First-principles data

Task: estimate the r2SCAN result for RhCu5 (P4/mmm, no. 123).
Answer: unit cell volume 71.75 Å³, number of formula units Z 1 and volume per atom 11.96 Å³

Task: estimate the PET-OMat-S (machine-learned potential) result for TaW (Amm2, no. 38).
Answer: unit cell volume (12 atoms) 205.2 Å³

Q: What does r2SCAN give for Lu3Al2 (P42/mnm, no. 136)?
A: The unit cell volume (Z = 4) is 473.4 Å³.

Task: estimate the PBE result for cubic germanium(II) telluride (Fm-3m, no. 225).
Answer: unit cell volume (Z = 4) 217.2 Å³

Q: What does r2SCAN give for Cs2TeI3Cl3 (Fmm2, no. 42)?
A: The unit cell volume (36 atoms) is 1464 Å³.

Q: What does r2SCAN give for K4La3InO8 (R-3m, no. 166)?
A: The unit cell volume (hexagonal axes, 48 atoms) is 844.3 Å³.

Q: What does PET-MAD-S 1.6 (machine-learned potential) give for Cu4Ag2PdIn3Sn2 (Pm, no. 6)?
A: The unit cell volume (Z = 2) is 465.4 Å³.

Task: estimate the r2SCAN result for Gd3Mg2AlSi2O12 (I41/acd, no. 142).
Answer: unit cell volume 1818 Å³ and number of formula units Z 8

Task: estimate the HSE06+D3(BJ) result for Ag2HfCl6 (R-3).
Answer: unit cell volume (hexagonal axes, Z = 3) 636.1 Å³ and volume per atom 23.56 Å³

Q: What does r2SCAN+SOC give for OsB2 (P63/mmc)?
A: The unit cell volume (Z = 2) is 54.23 Å³.

Q: What does r2SCAN+rVV10 give for Li3PuCl7 (Cm, no. 8)?
A: The unit cell volume is 528.2 Å³ and the number of formula units Z is 2.

Task: estimate the vdW-DF result for ZnSiSb2 (P4/mmm).
Answer: unit cell volume 100.8 Å³, number of atoms in the cell 4 and volume per atom 25.19 Å³

Q: What does PET-OMat-S (machine-learned potential) give for Sc8Sn4TeSe3 (R-3m, no. 166)?
A: The unit cell volume (hexagonal axes) is 1142 Å³ and the number of formula units Z is 3.

Task: estimate the HSE12s+SOC result for GaAl3 (C2/m, no. 12).
Answer: unit cell volume 132.5 Å³, number of formula units Z 2 and volume per atom 16.56 Å³

Task: estimate the MACE-MPA-0 (machine-learned potential) result for Cs4Si2AsP3 (Cm, no. 8).
Answer: unit cell volume 672.0 Å³ and number of atoms in the cell 20

Q: What does r2SCAN give for BaHfAs2O8 (P-3, no. 147)?
A: The unit cell volume is 185.9 Å³, the number of formula units Z is 1 and the volume per atom is 15.49 Å³.

Q: What does r2SCAN give for La2BN3 (Cmcm)?
A: The unit cell volume (Z = 4) is 343.7 Å³ and the volume per atom is 14.32 Å³.

Task: estimate the GAM result for Sc2AlN3 (I4/mmm, no. 139).
Answer: unit cell volume (Z = 2) 129.3 Å³

Q: What does MACE-MPA-0 (machine-learned potential) give for metallic rhodium?
A: The unit cell volume is 56.60 Å³ and the number of atoms in the cell is 4.

Q: What does r2SCAN+rVV10 give for WC-type MoN (P-6m2)?
A: The unit cell volume is 20.04 Å³, the number of atoms in the cell is 2 and the volume per atom is 10.02 Å³.

Task: estimate the r2SCAN result for CsBiSeTe (R3m, no. 160).
Answer: unit cell volume (hexagonal axes, 12 atoms) 453.7 Å³

Q: What does r2SCAN give for Ti2TaB6 (P6/mmm, no. 191)?
A: The unit cell volume (Z = 1) is 78.39 Å³.

Task: estimate the r2SCAN result for AgSbTe (Pnma, no. 62).
Answer: unit cell volume 399.1 Å³ and number of formula units Z 4

Task: estimate the PET-OMat-S (machine-learned potential) result for Hf3ZrTa4N4 (I4mm, no. 107).
Answer: unit cell volume (24 atoms) 342.8 Å³